Computed values

Within HSE06, AgFeBr<sub>2</sub>I<sub>2</sub> (C2) is found to have a ρ of 3.952 g/cm^3, a ⟨d<sub>NN</sub>⟩ of 2.494 Å, a lattice parameter a of 9.052 Å, a unit-cell edge length b of 11.45 Å, a cell parameter along the c axis of 6.392 Å and a lattice angle β of the conventional cell of 132.9 °. Mn<sub>2</sub>FeCo (P4mm) was studied in r²SCAN, where its ρ equals 7.57 g/cm^3, its formation energy with respect to competing phases equals 39 meV per atom, its cohesive energy (E<sub>coh</sub>) equals 4.09 eV/atom and its D(E<sub>F</sub>) equals 0.37 per eV per atom. a-Sb<sub>0.4</sub>Se<sub>0.55</sub>S<sub>0.05</sub> was studied in r²SCAN+rVV10 (remark: a learned potential made the glass), where its mass density equals 5.11 g/cm^3. Sc<sub>3</sub>Si<sub>5</sub> (P-62m) was studied in r²SCAN, where its ρ equals 3.42 g/cm^3, its formation energy with respect to competing phases equals 26 meV per atom, its cohesive energy (E<sub>coh</sub>) equals 5.05 eV/atom and its D(E<sub>F</sub>) equals 0.40 per eV per atom.